DFT results

| formula | symmetry | observed | functional | result |
|---|---|---|---|---|
| ilmenite-type CuVO3 | R-3 | - | r2SCAN+rVV10 | density ρ 5.54 g/cm^3; energy above the lowest-energy combination of other phases -21 meV atom⁻¹; cohesive energy of the solid 5.49 eV per atom |
| SiC | P4_2/mnm | SiC (phase not stated): cohesive energy 6.34 eV per atom (bulk 3D crystal); SiC (α, P63mc): density 3.214 g/cm³ | DFT (PBE) | density ρ 3.04 g/cm^3; energy above the lowest-energy combination of other phases 80 meV atom⁻¹; cohesive energy of the solid 6.33 eV per atom |
| YCuZn2Te4 (yttrium copper zinc telluride) | R3m | - | DFT (r2SCAN) | density ρ 5.80 g/cm^3; energy above the lowest-energy combination of other phases 18 meV atom⁻¹; cohesive energy of the solid 3.31 eV per atom |
| AlReO4 | C2/m | - | DFT (r2SCAN) | density ρ 7.90 g/cm^3; energy above the lowest-energy combination of other phases 2 meV atom⁻¹; cohesive energy of the solid 6.13 eV per atom |
| K2S (potassium sulfide) | P6_3/mmc | K2S (Fm-3m): cohesive energy 199.9 kcal/mol; K2S (fluorite, Fm-3m): density 1.8 g/cm³ (X-ray) | DFT (r2SCAN) | density ρ 2.15 g/cm^3; energy above the lowest-energy combination of other phases 61 meV atom⁻¹; cohesive energy of the solid 2.75 eV per atom |
| CsAg3Re4O16 (cesium silver rhenium oxide) | C2 | - | DFT (r2SCAN) | density ρ 6.26 g/cm^3; energy above the lowest-energy combination of other phases 30 meV atom⁻¹; cohesive energy of the solid 5.08 eV per atom |
| Li3Ni2Fe3O8 (lithium nickel iron oxide) | Immm | - | r2SCAN+U | density ρ 5.09 g/cm^3; energy above the lowest-energy combination of other phases 35 meV atom⁻¹ |
| Ge4AsTe5 | Imm2 | - | r2SCAN+rVV10 | density ρ 6.26 g/cm^3; cohesive energy of the solid 3.20 eV per atom; D(E_F) 0.27 per eV per atom |